| crystal | symmetry | theory | remark | energy by which FM order is favored over the best competing order [meV per magnetic atom] |
|---|---|---|---|---|
| Mn2ZnAl6Sb6Te3 | R3 | r²SCAN+rVV10 | - | -48 |
| rhombohedral YbCuO2 | R-3m | r²SCAN+U | the magnetic order is undecided | 0.0 |